Calculated properties

| Formula | Space group | Functional | Unit cell volume (12 atoms) [Å³] | Volume per atom [Å³] |
|---|---|---|---|---|
| Ni<sub>2</sub>YB<sub>2</sub>C | I4/mmm | PBEsol | 126.7 | 10.56 |